DFT results

compound; symmetry; case; functional; remark; result
orthorhombic Sc3PS2; Immm; -; r2SCAN; -; "permittivity at 633 nm (ε1) 0.10; permittivity at 633 nm (ε2) 2.3"
triclinic Li2C2O4·8H2O; P-1; -; r2SCAN+rVV10; -; volume 8 Å³ per atom
orthorhombic TaMnIrNi; Pmmm; -; HSE06; -; net magnetic moment 0.7 μB per atom
LaAgSe2; Pm; -; r2SCAN+rVV10; -; volume 26 Å³ per atom
trigonal In2Ga2Sb3As; P3m1; -; HSE06; -; lowest optical phonon at the zone centre (negative if imaginary) 32.56 cm⁻¹
ZnF2(100) covered by Mo2C(010); -; -; r2SCAN+rVV10; this method failed a lab check: work of separation; work of separation 1.88 J/m²
rhombohedral AgInSe2 (silver indium selenide); R-3m; +1.5% uniaxial strain along [1-100], other dimensions held; PBEsol; -; lowest optical phonon at the zone centre (negative if imaginary) 40.15 cm⁻¹
CuBiO2; C2/m; -; vdW-DF2; -; hole mass (harmonic mean over directions) 1.918 m_e